DFT results

r2SCAN+rVV10 gives Ba3Al2As4 (space group C2/c) a CBM effective mass of 0.93 m_e.

r2SCAN+rVV10 shifted to the HSE06 gap predicts that Sc2S3-type Lu2Se3 has a theoretical absorption threshold measured from the band-gap energy of 0.90 eV, an absorption threshold for vertical transitions at α = 10 μm⁻¹ of 3.13 eV, a coefficient of direct absorption for 589 nm light of 0.00 per μm and a maximum theoretical PV efficiency for a 0.5-micrometer-thick absorber (direct absorption only) of 5.2 %.

r2SCAN+U predicts that SrCr2O4 (space group Pmmn) (at 300 K) has an ω at 50% κph accumulation of 110 cm-1 and an ω at 90% κph accumulation of 291 cm-1.

dielectric-dependent PBE0 predicts that a-Sc0.7Be0.3O0.82N0.35/GaN (remark: a learned potential made the glass) has a theoretical insulator band gap of 4.368 eV.

r2SCAN meta-GGA gives RhSi3As2 (space group P1) a B/G ratio of 1.51, a vl of 6.43 km s⁻¹, a vt of 3.81 km s⁻¹, an average sound velocity of 4.22 km s⁻¹, a Debye temperature of 480 K and a κ_min of 1.1 W/m·K.

r2SCAN meta-GGA predicts that YAuZn2Al (space group Imm2) has a ρλ along the worst axis of 13.8 ×10⁻¹⁶ Ω m².

r2SCAN meta-GGA gives Sc3Hf3MnTe2 (space group P-62m) a nearest-neighbour bond length d(Hf–Mn) of 2.63 Å, a nearest-neighbour bond length d(Hf–Te) of 3.02 Å and a nearest-neighbour bond length d(Sc–Mn) of 3.02 Å.

r2SCAN+U predicts that MgZnMoO4 (space group Imma) has an absolute value of the nuclear quadrupole coupling constant of zinc of 5.00 MHz, a highest pure quadrupole resonance frequency of zinc of 1.40 MHz, an EFG Vzz (Mo) of 14.3 ×10²¹ V/m², an asymmetry parameter of the electric field gradient at Mo of 0.53, an absolute value of the nuclear quadrupole coupling constant of molybdenum of 7.60 MHz and a highest pure quadrupole resonance frequency of molybdenum of 2.17 MHz.

r2SCAN meta-GGA gives CsCl-type RuSi (space group Pm-3m) a ρ(300 K) of 4.6 μΩ cm.

r2SCAN meta-GGA predicts that hexagonal WSi2 (space group P6222) has a dE_g/dP of -0.8 meV/GPa, a theoretical change in band gap per unit volumetric strain of 0.19 eV, a theoretical direct band gap deformation potential ∂Eg,dir/∂ln V of -1.05 eV and a bulk modulus (K) of 237 GPa. In experiments on WSi2 (I4/mmm), the bulk modulus is 222 GPa.

r2SCAN meta-GGA gives Bi6VO12 (space group R-3) an elastic constant C15 of -7.6 GPa.

DFT (PBEsol) predicts that La2ScAlO6 (space group R-3) has a volume of 11.9 A^3/atom.